Within r2SCAN meta-GGA, Mg3Pb3SSe5 [P3m1] is found to have a unit cell volume (12 atoms) of 292.6 Å³.
FePt3 [P4/mmm] was studied in EAM (force field), where its unit-cell volume equals 55.67 Å³ and its number of atoms in the cell equals 4.
Within SevenNet-0 (machine-learned potential), Bi2InAu2 [P21/m] (remark: doubtful: it relaxed to a cell whose proportions differ from the given one's by over 8%) is found to have a volume of the unit cell (Z = 2) of 268.2 Å³ and a volume per atom of 26.82 Å³.
CdMgS2 [R3m] was studied in HSE06+D3, where its unit cell volume (hexagonal axes) equals 248.3 Å³ and its number of atoms in the cell equals 12.
Within r2SCAN meta-GGA, Pt3Rh4Mg4Ge6 [Pm-3n] is found to have a unit cell volume of 534.1 Å³ and a number of formula units Z of 2.
Within r2SCAN meta-GGA, Be2MgTe3 [Cc] is found to have a cell volume (Z = 4) of 624.1 Å³.
Within r2SCAN meta-GGA, uranium diarsenide [Pnma] is found to have a unit-cell volume of 266.1 Å³ and a number of formula units Z of 4.
Within PET-OMat-S (machine-learned potential), Fe2Lu2O3Se2 [I4/mmm] is found to have a unit-cell volume (18 atoms) of 290.7 Å³.